First-principles data

SnAuYSeS<sub>2</sub> (Cmcm, orthorhombic), 119Sn Mössbauer spectrum | r2SCAN+rVV10 | isomer shift against CaSnO3 or SnO2 (Sn) 3.45 mm/s | quadrupole splitting (Sn) -1.68 mm/s | field gradient Vzz (Sn) 20.2 ×10²¹ V/m² | field gradient's asymmetry (Sn) 0.19
EuPtSn (Pnma), 119Sn Mössbauer spectrum | r2SCAN | isomer shift against CaSnO3 or SnO2 (Sn) 1.77 mm/s | quadrupole splitting (Sn) -0.80 mm/s | field gradient Vzz (Sn) 9.34 ×10²¹ V/m² | field gradient's asymmetry (Sn) 0.42
Sc-Ni-Ir-Sn compound Sc<sub>3</sub>Ni<sub>2</sub>IrSn<sub>3</sub> (P-62m, hexagonal), 119Sn Mössbauer spectrum | r2SCAN | isomer shift against CaSnO3 or SnO2 (Sn) 1.58 mm/s | quadrupole splitting (Sn) -0.85 mm/s | field gradient Vzz (Sn) 9.84 ×10²¹ V/m² | field gradient's asymmetry (Sn) 0.49
Pd-Pt-Sn compound PdPt<sub>5</sub>Sn<sub>2</sub> (Pbam, orthorhombic), 119Sn Mössbauer spectrum | r2SCAN | isomer shift against CaSnO3 or SnO2 (Sn) 1.46 mm/s | quadrupole splitting (Sn) 0.01 mm/s | field gradient Vzz (Sn) -0.079 ×10²¹ V/m² | field gradient's asymmetry (Sn) 0.58
Pd-Pt-Sn compound Pd<sub>3</sub>Pt<sub>4</sub>Sn (Pmma, orthorhombic), 119Sn Mössbauer spectrum | r2SCAN | isomer shift against CaSnO3 or SnO2 (Sn) 1.19 mm/s | quadrupole splitting (Sn) -0.26 mm/s | field gradient Vzz (Sn) 2.87 ×10²¹ V/m² | field gradient's asymmetry (Sn) 0.68
thallium gallium tin selenide TlGaSnSe<sub>3</sub> (Cmcm, orthorhombic), 119Sn Mössbauer spectrum | r2SCAN+rVV10 | isomer shift against CaSnO3 or SnO2 (Sn) 3.83 mm/s | quadrupole splitting (Sn) -0.30 mm/s | field gradient Vzz (Sn) 3.61 ×10²¹ V/m²
Ni15SnGe4 (P4/mmm), 119Sn Mössbauer spectrum | r2SCAN | isomer shift against CaSnO3 or SnO2 (Sn) 1.42 mm/s | quadrupole splitting (Sn) -0.18 mm/s | field gradient Vzz (Sn) 2.19 ×10²¹ V/m² | field gradient's asymmetry (Sn) 0.00
calcium lead tin telluride Ca<sub>2</sub>PbSnTe<sub>4</sub> (P4/mmm, tetragonal), 119Sn Mössbauer spectrum | r2SCAN+rVV10 | isomer shift against CaSnO3 or SnO2 (Sn) 3.59 mm/s | quadrupole splitting (Sn) -0.08 mm/s | field gradient Vzz (Sn) 0.94 ×10²¹ V/m² | field gradient's asymmetry (Sn) 0.00
Ba-Au-Sn compound Ba<sub>8</sub>AuSn<sub>2</sub> (C2/m, monoclinic), 119Sn Mössbauer spectrum | r2SCAN | isomer shift against CaSnO3 or SnO2 (Sn) 1.93 mm/s | field gradient's asymmetry (Sn) 0.85
magnesium tin oxide Mg<sub>2</sub>SnO<sub>4</sub> (P4<sub>1</sub>22, tetragonal), 119Sn Mössbauer spectrum | r2SCAN | isomer shift against CaSnO3 or SnO2 (Sn) 0.19 mm/s | quadrupole splitting (Sn) 0.42 mm/s | field gradient Vzz (Sn) -4.43 ×10²¹ V/m² | field gradient's asymmetry (Sn) 0.96
strontium tin bromide SrSnBr<sub>4</sub> (C2/m, monoclinic), 119Sn Mössbauer spectrum | r2SCAN+rVV10 | isomer shift against CaSnO3 or SnO2 (Sn) 4.25 mm/s | quadrupole splitting (Sn) -0.22 mm/s | field gradient Vzz (Sn) 2.64 ×10²¹ V/m² | field gradient's asymmetry (Sn) 0.30
palladium tin antimonide Pd<sub>9</sub>SnSb<sub>2</sub> (P4/mmm, tetragonal), 119Sn Mössbauer spectrum | r2SCAN | isomer shift against CaSnO3 or SnO2 (Sn) 1.67 mm/s | quadrupole splitting (Sn) 0.08 mm/s | field gradient Vzz (Sn) -1.00 ×10²¹ V/m² | field gradient's asymmetry (Sn) 0.00